DFT results

| Crystal | Symmetry | Method | Ratio of the middle to the lowest plasma frequency |
|---|---|---|---|
| monoclinic Tm11S15 | No. 12 | DFT-r2SCAN | 8.3 |